r2SCAN+rVV10 run on C2/m ZnV2O6(001) on a Cmcm Al2TiO5(010) substrate finished: work of separation = 1.24 J/m², shortest distance across = 1.88 Å, interface dipole = 0.24 eV
r2SCAN + SOC run on Cr3SnS8 in R-3m finished: spin magnetisation = 0.31 T
r2SCAN+D3(BJ) run on rhombohedral I2Mg2Se in R-3m, no. 166, 2D slab, 2 layers thick finished: cleavage energy = 0.22 J/m²
r2SCAN meta-GGA run on Rb2Li14Hf3O14 in Immm finished: volume = 10.6 Å³ per atom
r2SCAN+rVV10 run on I4/m Ti5Te4(100) on a Pn-3m Cu2O(110) substrate (remark: this method failed a lab check: work of separation) finished: work of separation = 1.00 J/m²
r2SCAN+rVV10 and r2SCAN run on tetragonal AgAlSe4Si in I-4, no. 82 finished: largest longitudinal e = 0.19 C/m², largest longitudinal d = 3.4 pC/N, largest shear d = 6.7 pC/N, size of hydrostatic d = 0.0 pC/N, largest longitudinal g = 44.6 mV m/N, largest thickness coupling k2 = 0.6 %
r2SCAN+rVV10 run on P4/nmm PbClF(001) on an Amm2 BaTiO3(100) substrate finished: work of separation = 0.699 J/m², shortest distance across = 2.61 Å, interface dipole = -0.537 eV
r2SCAN meta-GGA run on tetragonal intermetallic Sc4In in I4/mmm, no. 139 finished: reflectance (450 nm) = 49 %, reflectance (550 nm) = 47 %, reflectance (633 nm) = 45 %, reflectance (650 nm) = 45 %
a calculation of effective masses (r2SCAN on HSE06+D3's structure, without spin-orbit coupling) run on orthorhombic yttrium telluride Y2Te3 in Immm, no. 71 finished: electron mass in the lightest direction = 0.20 mₑ, electron mass in the heaviest direction = 1.00 mₑ, density-of-states mass of the electrons = 0.44 mₑ, electrons' distance to the next band at their edge = 1.45 eV, electrons' least distance to the next band, among the states near their edge = 0.95 eV, distance from the electrons' edge to the other spin's = 0.00 eV
r2SCAN meta-GGA run on Ba2SrAg6 in P6/mmm finished: unscreened plasma energy of free electrons = 4.09 eV, least unscreened plasma energy over polarisations = 3.31 eV, lowest plasmon = 4.20 eV, width of clear window above plasmon = 0.00 eV, plasmonic quality −ε1/ε2 at 633 nm = 0.63, sunlight absorbed by an opaque piece = 40 %
r2SCAN+rVV10 with HSE06 band edges run on tetragonal magnesium cadmium zinc telluride MgCdZn2Te4 in I-42m, no. 121, Al_Zn defect, in the growth limit that most favours this defect finished: formation energy with Fermi level in mid gap = 0.08 eV
HSE06 hybrid DFT run on tetragonal MnNiO6Te in P4_2nm, no. 102 finished: computed band gap = 1.65 eV
DFT (PBEsol) run on tetragonal calcium hafnium nitride CaHfN2 in P4/nmm, no. 129 finished: computed smallest direct gap = 1.673 eV
SevenNet-l3i5 (machine-learned potential) run on Mo2Cr3C2 in C2/m, +1.2% uniaxial strain along [100] finished: energy relative to the unstrained cell = 1.183 meV/atom, uniaxial stress, positive in tension = 2.924 GPa
r2SCAN meta-GGA run on orthorhombic tungsten boride W3B2 in Cmmm, no. 65 finished: shear modulus = 204 GPa, Young's modulus = 513 GPa
r2SCAN meta-GGA run on tetragonal intermetallic Ca2In8Al in P4/mmm, no. 123 finished: field gradient Vzz (Al) = 0.02 ×10²¹ V/m²